First-principles data

Sn3O4 (P21/c), F on O's site, site 4e at 0.23 0.68 0.5 by HSE06 hybrid DFT => (+1/-1) level relative to the valence band maximum 2.02 eV, (+1/-1) level's depth below the conduction band minimum 0.49 eV
ordered Hg0.5Cd0.5Te (Pmn2_1), interstitial H (H_i) by HSE06 hybrid DFT => (+1/0) level relative to the valence band maximum 0.72 eV, (+1/0) level's depth below the conduction band minimum 0.00 eV
Cu2HfTe2S (C2/m), N on Te's site, site 4i at 0.07 0 0.79 by HSE06 hybrid DFT => (0/-1) level relative to the valence band maximum 0.02 eV, (0/-1) level's depth below the conduction band minimum 0.38 eV
distorted antiperovskite Ca3AsN, interstitial H (H_i) by r2SCAN with HSE06 band edges => (+1/-1) level relative to the valence band maximum 1.25 eV, (+1/-1) level's depth below the conduction band minimum 0.46 eV
Zn2SnO4 (Cmmm), Sb on Sn's site by DD-RSH-CAM => (+1/0) level relative to the valence band maximum 3.70 eV, (+1/0) level's depth below the conduction band minimum 0.01 eV
InGaZnO4 (P2/m), N-Zn pair (N_O–Zn_Ga), ordered alloy by PBE0 => (-1/-2) level relative to the valence band maximum 3.01 eV
triclinic WO3 (P-1), O vacancy defect (v_O), 2i site at (0.22, 0.03, 1.01) by r2SCAN with HSE06 band edges (remark: further charges may be stable) => (+2/+1) level relative to the valence band maximum 2.93 eV, (+2/+1) level's depth below the conduction band minimum 0.04 eV, (+1/0) level relative to the valence band maximum 2.96 eV, (+1/0) level's depth below the conduction band minimum 0.01 eV
HfZrO4 (Pc), Al on Zr's site next to interstitial H, an ordered alloy by r2SCAN meta-GGA => (+1/0) level relative to the valence band maximum -0.07 eV, (0/-2) level relative to the valence band maximum 3.59 eV
4H-SiC, P-vacancy pair (P_C–v_C) by r2SCAN meta-GGA => (+3/+2) level relative to the valence band maximum 0.45 eV, (+2/+1) level relative to the valence band maximum 0.68 eV, (+1/-1) level relative to the valence band maximum 1.81 eV
ordered Mg0.25Zn0.75O (Pmn2_1), N-on-O substitution (N_O), on the 2a site, fractional coordinates 0, 0.17, 0.62 by r2SCAN with HSE06 band edges (remark: further charges may be stable) => (0/-1) level relative to the valence band maximum 2.00 eV, (0/-1) level's depth below the conduction band minimum 1.20 eV
BaTi2O5 (Pnma), Ti vacancy, site 4c at 0.15 0.25 0.59 by r2SCAN with HSE06 band edges => (-3/-4) level relative to the valence band maximum 2.64 eV, (-3/-4) level's depth below the conduction band minimum 1.90 eV
Y2ScN3 (P-3m1), interstitial Sc by HSE06 hybrid DFT (remark: further charges may be stable) => (+3/+2) level relative to the valence band maximum 0.99 eV, (+3/+2) level's depth below the conduction band minimum 0.00 eV, (+2/+1) level relative to the valence band maximum 0.99 eV, (+2/+1) level's depth below the conduction band minimum 0.00 eV, (+1/0) level relative to the valence band maximum 0.99 eV, (+1/0) level's depth below the conduction band minimum 0.00 eV
Li2Ti6O13 (C2/m), interstitial H (H_i) by r2SCAN with HSE06 band edges => (+1/0) level relative to the valence band maximum 3.92 eV, (+1/0) level's depth below the conduction band minimum 0.71 eV
CaAl2Si2-type BaMg2As2 (P-3m1), Ba vacancy defect (v_Ba) by r2SCAN+rVV10 with HSE06 band edges (remark: further charges may be stable) => (-1/-2) level relative to the valence band maximum 0.51 eV, (-1/-2) level's depth below the conduction band minimum 1.16 eV
cubic Sc2O3 (Ia-3), Mg-N pair (Mg_Sc–N_O) by PBE0 => (+3/+2) level relative to the valence band maximum 1.61 eV, (+2/+1) level relative to the valence band maximum 2.55 eV, (+1/0) level relative to the valence band maximum 2.59 eV, (0/-1) level relative to the valence band maximum 2.65 eV, (-1/-2) level relative to the valence band maximum 3.23 eV
fergusonite LuNbO4 (C2/c), native O interstitial (O_i) by HSE06 hybrid DFT => (+2/0) level relative to the valence band maximum 0.68 eV, (+2/0) level's depth below the conduction band minimum 4.55 eV, (0/-2) level relative to the valence band maximum 2.81 eV, (0/-2) level's depth below the conduction band minimum 2.41 eV
TiSi2O6 (C2/c), F on O's site, site 8f at 0.14 0.24 0.22 by HSE06 hybrid DFT (remark: further charges may be stable) => (+1/0) level relative to the valence band maximum 3.74 eV, (+1/0) level's depth below the conduction band minimum 1.47 eV
β-Li3BN2, C-on-N substitution (C_N), 4e Wyckoff site, (x, y, z) = (0.07, 0.56, 0.78) by r2SCAN with HSE06 band edges => (0/-1) level relative to the valence band maximum 1.80 eV, (0/-1) level's depth below the conduction band minimum 2.90 eV
Ag2CdSiTe2Se2 (C2), Te vacancy defect (v_Te) by r2SCAN+rVV10 with HSE06 band edges => (+2/0) level relative to the valence band maximum 0.22 eV, (+2/0) level's depth below the conduction band minimum 1.11 eV, (0/-1) level relative to the valence band maximum 0.93 eV, (0/-1) level's depth below the conduction band minimum 0.40 eV, (-1/-2) level relative to the valence band maximum 1.14 eV, (-1/-2) level's depth below the conduction band minimum 0.19 eV
Ba2MgGa2P4 (C2/m), Mg-on-Ga antisite (Mg_Ga) by r2SCAN with HSE06 band edges => (+1/-1) level relative to the valence band maximum 0.58 eV, (+1/-1) level's depth below the conduction band minimum 0.33 eV
Ag3Sn2Ge3P6 (I-43m), C on P's site by HSE06 hybrid DFT => (0/-1) level relative to the valence band maximum 0.02 eV, (0/-1) level's depth below the conduction band minimum 0.48 eV
hawleyite (CdS), Li-on-Cd substitution (Li_Cd) by HSE06 hybrid DFT => (+1/-1) level relative to the valence band maximum 0.46 eV, (+1/-1) level's depth below the conduction band minimum 1.65 eV
rhombohedral BiI3 (R-3), Mg on Bi's site by DD-RSH-CAM (remark: further charges may be stable) => (+1/-1) level relative to the valence band maximum 0.68 eV, (+1/-1) level's depth below the conduction band minimum 2.83 eV
Al4C2SeS (I-4), interstitial H (H_i) by r2SCAN with HSE06 band edges => (+1/-1) level relative to the valence band maximum 1.87 eV, (+1/-1) level's depth below the conduction band minimum 0.42 eV
amorphous Ta2O5, As on Ta's site, mean over sites by HSE06 hybrid DFT (remark: this method failed its lab check; a learned potential made the glass) => (+1/0) level relative to the valence band maximum 0.98 eV, (+1/0) level's depth below the conduction band minimum 3.90 eV, (0/-1) level relative to the valence band maximum 3.77 eV, (0/-1) level's depth below the conduction band minimum 1.11 eV, (-1/-2) level relative to the valence band maximum 2.14 eV, (-1/-2) level's depth below the conduction band minimum 2.75 eV
Ca3N2 (R-3c), interstitial H (H_i) by HSE06 hybrid DFT (remark: further charges may be stable) => (+1/-1) level relative to the valence band maximum 1.67 eV, (+1/-1) level's depth below the conduction band minimum 0.05 eV
KBiS2 (R-3m), Bi on K's site by HSE06 hybrid DFT (remark: further charges may be stable) => (+2/+1) level relative to the valence band maximum 2.12 eV, (+2/+1) level's depth below the conduction band minimum 0.02 eV, (+1/0) level relative to the valence band maximum 2.14 eV, (+1/0) level's depth below the conduction band minimum 0.00 eV
Ag2GaAlSe4 (I-4), Si-on-Ga substitution (Si_Ga) by HSE06 hybrid DFT => (+1/0) level relative to the valence band maximum 1.86 eV, (+1/0) level's depth below the conduction band minimum 0.02 eV
α-Li3BO3, Co-on-Li substitution (Co_Li), 4e Wyckoff site, (x, y, z) = (0.01, 0.23, 0.48) by HSE06 hybrid DFT => (+2/+1) level relative to the valence band maximum 0.23 eV, (+2/+1) level's depth below the conduction band minimum 7.04 eV, (+1/0) level relative to the valence band maximum 3.99 eV, (+1/0) level's depth below the conduction band minimum 3.28 eV, (0/-1) level relative to the valence band maximum 5.88 eV, (0/-1) level's depth below the conduction band minimum 1.39 eV
Ba2Y2O5 (C2/m), Zr-on-Y substitution (Zr_Y) by r2SCAN with HSE06 band edges => (+1/0) level relative to the valence band maximum 4.32 eV, (+1/0) level's depth below the conduction band minimum 0.03 eV
Na4GeO4 (P-1), Mg-on-Na substitution (Mg_Na), 2i site at (0.26, 0.24, 0.01) by HSE06 hybrid DFT => (+1/0) level relative to the valence band maximum 4.51 eV, (+1/0) level's depth below the conduction band minimum 0.15 eV
Ca2TiSnSi2O10 (P-1), Al-on-Si substitution (Al_Si) by HSE06 hybrid DFT => (0/-1) level relative to the valence band maximum 0.91 eV, (0/-1) level's depth below the conduction band minimum 4.14 eV